Calculated properties

* double perovskite Sr2LuRuO6: HSE06 density 6.84 g/cm³
* tetragonal boron phosphate (100) covered by cubic lanthanum monotelluride (100): r2SCAN+rVV10 shortest distance across 2.44 Å, interface dipole -1.55 eV
* L12 AuCu3 in Pm-3m, Be substituting for Cu, 1 in 24: r²SCAN lattice constant a 3.728 Å, mean distance from the doped site to its 12 nearest neighbours 2.610 Å, change in volume per atom -0.718 %
* Cr5 Mo3 in Cmmm, No. 65: r²SCAN states at the Fermi level 0.20 per eV per atom
* ordered Hf0.5Zr0.5O2 in P21, No. 4, sodium-for-zirconium substitution, growth conditions giving the lowest defect formation energy: r2SCAN with HSE06 band edges formation energy with Fermi level at valence band top (charge -1) 5.91 eV, formation energy with Fermi level at valence band top (charge -2) 7.21 eV, formation energy with Fermi level at valence band top (charge -3) 8.61 eV
* O1 Ti6 in P-31m, No. 162: r²SCAN mean Bader basin volume (Ti) 16.1 Å³, mean Bader basin volume (O) 9.7 Å³
* Au1 Zn8 Zr3 in R3m, No. 160: r²SCAN net spin moment (with spin-orbit coupling) 1.66 μB per formula unit
* HfMn5O6 in P-6: r2SCAN+rVV10 (remark: not the ground state) formation energy -2.0 eV per atom
* tetragonal tungsten bronze Ba3TiNb4O15: r²SCAN quadrupole coupling size (Nb) 35.9 MHz, highest NQR line (Nb) 5.85 MHz
* Eu3 In1 P3 in Pnma, No. 62: r2SCAN+rVV10 electrons per atom (filled shells, Eu 5d) 1.5, electrons per atom (filled shells, Eu 4f) 6.9, band centre from the Fermi level (filled shells, Eu 4f) -0.36 eV, electrons per atom (filled shells, In 5s) 0.9, band centre from the Fermi level (filled shells, In 5s) -7.52 eV, electrons per atom (filled shells, In 5p) 1.7
* NdHf3S6 in I41/amd: r2SCAN+rVV10 formation energy -1.9 eV per atom
* Cu2S in P21: r²SCAN mean Bader charge (Cu) 0.39 e, mean Bader charge (S) -0.78 e
* Ca1 Hf4 O12 Sr3 in Pm, No. 6, iron-for-hafnium substitution, Wyckoff position 2c at (0.49, 0.25, 0.97): HSE06 transition level above valence band (-1/-2) 3.81 eV, transition level below conduction band (-1/-2) 2.10 eV
* Ga1 Se2 Ta4 Te6 in Imm2, No. 44: HSE06 sizes of the largest moments within atomic spheres (Ta) 0.18 μB
* F8 Mo1 Sn2 Tl1 in P-1, No. 2: r2SCAN+U net magnetic moment 0.2 μB per atom
* chalcopyrite copper gallium telluride in I-42d, No. 122: r2SCAN+rVV10 volume 27 Å³ per atom
* Cs2NpO4 in I4/mmm: r2SCAN+U nearest neighbours (Np–O) 1.90 Å, nearest neighbours (Cs–O) 3.13 Å
* Ag2 Cl6 In1 Na1 in R3, No. 146: G0W0+BSE refractive index at 589 nm with excitons 1.915
* Ba1 Cu1 Ge1 Sr1 in R3m, No. 160: r2SCAN+rVV10 electrons per atom (filled shells, Ge 4p) 4.1, band centre from the Fermi level (filled shells, Ge 4p) -1.95 eV
* Sc2CrAl3 in P63/mmc: r²SCAN permittivity at 633 nm (ε1) -0.47, permittivity at 633 nm (ε2) 22
* Co1 Cu4 Ni2 Pt1 in I4mm, No. 107: r²SCAN lowest optical phonon at the zone centre (negative if imaginary) 104.0 cm⁻¹
* YPt5Al2 in I4/mmm: r²SCAN rms displacement along one axis at 0 K (Y) 0.035 Å, rms displacement along one axis at 0 K (Pt) 0.030 Å, rms displacement along one axis at 0 K (Al) 0.048 Å
* Ag6 Se1 Te2 in C2/m, No. 12, mobile holes (h⁺): HSE06 + SOC highest power factor over relaxation time (300 K) 4.8 ×10¹⁰ W/(m K² s), highest power factor over relaxation time (600 K) 16 ×10¹⁰ W/(m K² s), highest power factor over relaxation time (900 K) 35 ×10¹⁰ W/(m K² s)
* Cr5 Mo1 Rh6 in P2/m, No. 10: r²SCAN plasma frequency 3.52 eV, rms Fermi velocity 2.70 ×10⁵ m/s, resistivity times mean free path 12.7 ×10⁻¹⁶ Ω m², lowest plasma frequency 3.13 eV, highest plasma frequency 3.72 eV, resistivity times mean free path along best axis 11.3 ×10⁻¹⁶ Ω m²